the vanadium molybdenum arsenide VMo2As [I-42m] was studied in PBE, where its net moment equals 0.00 μB/formula unit.

the indium tantalum fluoride InTaF8 [P-1] was studied in r²SCAN+rVV10, where its magnetic moment equals 0.00 μB/formula unit.